Simulation summary

| Crystal | Symmetry | Method | Result |
|---|---|---|---|
| CrSiSe$_{2}$F | P4/mmm | r²SCAN | maximum ρλ over the transport axes 27.9 ×10⁻¹⁶ Ω m² |
| Sc$_{2}$TeSe | P6$_{3}$/mmc | r²SCAN | maximum ρλ over the transport axes 66.0 ×10⁻¹⁶ Ω m² |
| ScPd$_{3}$Ge$_{2}$ | C2/m | r²SCAN | maximum ρλ over the transport axes 34.0 ×10⁻¹⁶ Ω m² |
| VRhPt4 | Cmc21 | r²SCAN | maximum ρλ over the transport axes 14.6 ×10⁻¹⁶ Ω m²; transport spin polarization -2 % |
| Ni2RhGe | P4/mmm | r²SCAN | maximum ρλ over the transport axes 18.6 ×10⁻¹⁶ Ω m²; transport spin polarization 4 % |
| K$_{2}$CdTl$_{3}$ | Cm | r²SCAN | maximum ρλ over the transport axes 66.9 ×10⁻¹⁶ Ω m² |
| Ti$_{2}$Zn$_{2}$Al | Cmmm | r²SCAN | maximum ρλ over the transport axes 28.6 ×10⁻¹⁶ Ω m²; transport spin polarization -31 % |
| SrSnGe | P63/mmc | r²SCAN | maximum ρλ over the transport axes 95.5 ×10⁻¹⁶ Ω m² |
| TbTiSi | P4/nmm | r²SCAN | maximum ρλ over the transport axes 729 ×10⁻¹⁶ Ω m²; transport spin polarization 10 % |
| LaNi12B6 | Cmc21 | r²SCAN | maximum ρλ over the transport axes 46.4 ×10⁻¹⁶ Ω m² |
| Rb$_{3}$Sc$_{2}$HfTe$_{6}$ | C2/m | r2SCAN+rVV10 | maximum ρλ over the transport axes 171 ×10⁻¹⁶ Ω m² |
| Sc2Rh5P2 | P4/mmm | r²SCAN | maximum ρλ over the transport axes 21.6 ×10⁻¹⁶ Ω m² |
| MgGa$_{4}$Al | P$\bar{6}$m2 | r²SCAN | maximum ρλ over the transport axes 15.5 ×10⁻¹⁶ Ω m² |
| ScZr$_{5}$ | Cmmm | r²SCAN | maximum ρλ over the transport axes 10.5 ×10⁻¹⁶ Ω m² |
| Pt$_{2}$AgB$_{2}$ | I4/mmm | r²SCAN | maximum ρλ over the transport axes 26.1 ×10⁻¹⁶ Ω m² |
| Ga$_{7}$Al$_{3}$ | C2/m | r²SCAN | maximum ρλ over the transport axes 7.22 ×10⁻¹⁶ Ω m² |
| Y$_{2}$AuZn | P4/mmm | r²SCAN | maximum ρλ over the transport axes 19.1 ×10⁻¹⁶ Ω m² |
| tetragonal GdSi$_{2}$ | - | r²SCAN | maximum ρλ over the transport axes 16.2 ×10⁻¹⁶ Ω m² |
| MoPt$_{3}$ | I4/mmm | r²SCAN | maximum ρλ over the transport axes 15.3 ×10⁻¹⁶ Ω m²; transport spin polarization 15 % |
| HfVAu$_{4}$ | P4/mmm | r²SCAN | maximum ρλ over the transport axes 58.2 ×10⁻¹⁶ Ω m² |
| BaAg$_{6}$P$_{2}$ | P4/mmm | r²SCAN | maximum ρλ over the transport axes 26.8 ×10⁻¹⁶ Ω m² |
| Ru3Rh3Pt | P63/m | r²SCAN | maximum ρλ over the transport axes 14.4 ×10⁻¹⁶ Ω m² |
| CoMnN2 | I-42d | r²SCAN | maximum ρλ over the transport axes 38.1 ×10⁻¹⁶ Ω m²; transport spin polarization 99 % |
| Fe2Ni3Rh3 | Pmmm | r²SCAN | maximum ρλ over the transport axes 11.8 ×10⁻¹⁶ Ω m²; transport spin polarization 32 % |
| Ir$_{5}$AuZn$_{6}$ | Immm | r²SCAN | maximum ρλ over the transport axes 14.3 ×10⁻¹⁶ Ω m² |
| Sr$_{4}$Pd$_{2}$Pt | R$\bar{3}$m | r²SCAN | maximum ρλ over the transport axes 35.9 ×10⁻¹⁶ Ω m²; transport spin polarization 29 % |
| Sr2Mg5Ag4 | Immm | r²SCAN | maximum ρλ over the transport axes 20.8 ×10⁻¹⁶ Ω m² |
| NbPd$_{12}$In$_{3}$ | P4/mmm | r²SCAN | maximum ρλ over the transport axes 49.0 ×10⁻¹⁶ Ω m² |
| SrAu$_{12}$Al$_{6}$ | R$\bar{3}$m | r²SCAN | maximum ρλ over the transport axes 18.4 ×10⁻¹⁶ Ω m² |
| Y$_{6}$Ag$_{5}$Ge | Cmmm | r²SCAN | maximum ρλ over the transport axes 27.6 ×10⁻¹⁶ Ω m² |
| YSc4Hf | Amm2 | r²SCAN | maximum ρλ over the transport axes 43.7 ×10⁻¹⁶ Ω m²; transport spin polarization -1 % |
| Y$_{3}$ScRh$_{8}$ | R3m | r²SCAN | maximum ρλ over the transport axes 17.6 ×10⁻¹⁶ Ω m² |